At the SOGGA level, Sc2Ni2Zn [Immm, no. 71] shows a volume of the unit cell of 152.7 Å³ and a number of formula units Z of 2.
At the r²SCAN level, Sn3Bi6SbAs2 [C2/m, no. 12] shows a volume of the unit cell (24 atoms) of 720.1 Å³.
According to r²SCAN, HfTi2N2 [R-3m] has a volume of the unit cell (hexagonal axes) of 181.8 Å³ and a number of formula units Z of 3.
At the PBE0 level, spinel mercury indium sulfide shows a volume of the unit cell of 1301 Å³ and a number of formula units Z of 8.
According to r2SCAN+rVV10, C16H14O10 [P-1, no. 2] has a volume of the unit cell (Z = 1) of 353.2 Å³.
According to GGA-PBEsol, Rb3KNa2Li2Te4 [Fmm2] has a volume of the unit cell of 1614 Å³ and a number of formula units Z of 4.
At the GGA-PBEsol level, CaPd2SiAs [I4mm] shows a volume of the unit cell (Z = 2) of 176.0 Å³.
At the r²SCAN level, LaCuGe2 [Cmcm, no. 63] shows a volume of the unit cell (16 atoms) of 320.9 Å³.
At the BEEF-vdW level, TaMo2 [P4/mmm, no. 123] shows a volume of the unit cell of 99.47 Å³ and a number of formula units Z of 2.
According to r2SCAN+rVV10, Ta2NbTe6 [C2/m, no. 12] has a volume of the unit cell (Z = 2) of 481.7 Å³.
According to GGA-PBE, V3CoB4 [Immm, no. 71] has a volume of the unit cell of 152.8 Å³ and a number of atoms in the cell of 16.
According to r2SCAN+D3(BJ), 3R-Nb2CS2 has a volume of the unit cell (hexagonal axes, 15 atoms) of 236.7 Å³.
At the r2SCAN+U level, Sr3Ti6Ta2O21 [P6_3/mcm, no. 193] shows a volume of the unit cell (Z = 2) of 794.2 Å³.
At the PET-OMat-S (machine-learned potential) level, Ga2In2Te5Se [P1, no. 1] shows a volume of the unit cell (10 atoms) of 344.2 Å³ and a volume per atom of 34.42 Å³.
According to DFT-LDA, GaAlO3 [R3c] has a volume of the unit cell (hexagonal axes, 30 atoms) of 266.6 Å³.
At the r2SCAN+rVV10 level, MgHg2CdTe4 [I-42m, no. 121] shows a volume of the unit cell of 549.6 Å³, a number of formula units Z of 2 and a volume per atom of 34.35 Å³.
At the r²SCAN level, zinc-blende SiGe shows a volume of the unit cell of 171.2 Å³ and a number of formula units Z of 4.
At the r²SCAN level, Y16CuSe15S16 [P1, no. 1] shows a volume of the unit cell (48 atoms) of 1153 Å³.
According to r²SCAN, lithium trisilicate [Pbcm, no. 57] has a volume of the unit cell (48 atoms) of 572.6 Å³.
At the MACE-MPA-0 (machine-learned potential) level, CuZn5O6 [Cm] shows a volume of the unit cell of 296.5 Å³, a number of formula units Z of 2 and a volume per atom of 12.35 Å³.
At the r²SCAN level, Ta2Nb5 [R-3m, no. 166] shows a volume of the unit cell (hexagonal axes, Z = 3) of 378.7 Å³.
According to r²SCAN, YNi4Au8 [I4/mmm, no. 139] has a volume of the unit cell (26 atoms) of 421.5 Å³.
At the HSE06+D3(BJ) level, Sb4O2S2TeSe [Cm, no. 8] shows a volume of the unit cell (Z = 2) of 440.8 Å³ and a volume per atom of 22.04 Å³.
According to PBE+U, molybdenum diiodide [Cmce, no. 64] (remark: it relaxed far from the starting structure) has a volume of the unit cell of 3474 Å³ and a number of formula units Z of 24.